DFT results

compound & space group & theory & 3d orbital population per Sc atom (occupied states) & centre of gravity of the occupied Sc 3d states with respect to the Fermi energy [eV] & 4d orbital population per Zr atom (occupied states) & centre of gravity of the occupied Zr 4d states with respect to the Fermi energy [eV] \\
\hline
Sc4Zr5 & I4/mmm & DFT (r2SCAN) & 1.8 & -1.06 & 3.2 & -1.23 \\